formula  symmetry  functional  result
K4P2S6·4H2O  P2_1/c  r²SCAN  C11 31.4 GPa; C12 13.4 GPa; C13 19.2 GPa; C22 33.8 GPa; C23 12.8 GPa; C33 30.1 GPa
CaAgO2  C2/m  r²SCAN  C46 5.5 GPa